DFT results

[optB86b-vdW] Cu3Te4Cl4 (space group Cmce, no. 64): volume of the unit cell = 1174 Å³, number of atoms in the cell = 44
[HSE06+D3] ordered HfBr0.5Cl2.5 (space group Amm2, no. 38): volume of the unit cell (16 atoms) = 418.9 Å³, volume per atom = 26.18 Å³
[r²SCAN+rVV10] Nb5Sb4 (space group I4/m, no. 87): volume of the unit cell (18 atoms) = 381.2 Å³
[r²SCAN+rVV10] Ti3Bi (space group P4/mmm): volume of the unit cell = 74.88 Å³, number of atoms in the cell = 4
[r²SCAN] Pd2Cu (space group I4/mmm, no. 139): volume of the unit cell = 82.92 Å³, number of formula units Z = 2
[r²SCAN] Sr2AgAu6Zn (space group C2/m, no. 12): volume of the unit cell = 471.2 Å³, number of atoms in the cell = 20
[PET-OMAD-S (machine-learned potential)] Ti2CdSi (space group Imma, no. 74): volume of the unit cell (32 atoms) = 509.3 Å³
[r²SCAN+rVV10] HgAs2O6 (space group P-31m): volume of the unit cell (9 atoms) = 102.2 Å³, volume per atom = 11.36 Å³
[r²SCAN+rVV10] LaPS4 (space group P21/m): volume of the unit cell (12 atoms) = 296.6 Å³
[SCAN] PdAuSn4 (space group P4/mmm, no. 123): volume of the unit cell (6 atoms) = 140.0 Å³
[PET-MAD-S 1.6 (machine-learned potential)] InGaAl3P5 (space group Imm2): volume of the unit cell = 428.7 Å³, number of formula units Z = 2
[r²SCAN] NiPt7 (space group Fm-3m, no. 225): volume of the unit cell (32 atoms) = 475.2 Å³
[HSE06] BaCaZnTe3 (space group Cmcm): volume of the unit cell (Z = 4) = 810.4 Å³
[r²SCAN] NbMo2 (space group Cmmm, no. 65): volume of the unit cell (Z = 4) = 195.9 Å³, volume per atom = 16.33 Å³
[PBEsol] ordered Sn0.5Ge0.5Se0.5Te0.5 (space group R3m, no. 160): volume of the unit cell (hexagonal axes) = 315.4 Å³, number of atoms in the cell = 12
[r²SCAN+rVV10] Tl3PbF5 (space group P4/nmm, no. 129): volume of the unit cell = 360.9 Å³, number of atoms in the cell = 18
[r²SCAN+rVV10] HgZnS2 (space group Pna21, no. 33): volume of the unit cell = 355.1 Å³, number of formula units Z = 4
[r²SCAN] TaPd12 (space group Im-3): volume of the unit cell (26 atoms) = 407.2 Å³, volume per atom = 15.66 Å³
[r²SCAN] LuTa3O9 (space group P21/m): volume of the unit cell = 315.6 Å³, number of atoms in the cell = 26
[r²SCAN+U] FeAsO4 (space group Imma, no. 74): volume of the unit cell = 960.5 Å³, number of atoms in the cell = 72
[r²SCAN+rVV10] MgCdP4 (space group F222): volume of the unit cell = 520.6 Å³, number of atoms in the cell = 24
[PET-MAD-S 1.6 (machine-learned potential)] In2NAs (space group R3m, no. 160): volume of the unit cell (hexagonal axes) = 257.3 Å³, number of formula units Z = 3
[r²SCAN] TaRh2Cu (space group Fm-3m, no. 225): volume of the unit cell (Z = 4) = 226.4 Å³
[HSE06] Ba2HgWO6 (space group I4/m): volume of the unit cell = 299.4 Å³, number of formula units Z = 2, volume per atom = 14.97 Å³